Within hybrid DFT (HSE06), LiP (P212121) is found to have a computed electronic band gap of 1.68 eV. Within DFT (r2SCAN), La3 Ni4 Zn4 (Immm, orthorhombic) is found to have a 450 nm reflectance of 59 %, a 550 nm reflectance of 61 %, a 633 nm reflectance of 62 % and a 650 nm reflectance of 62 %.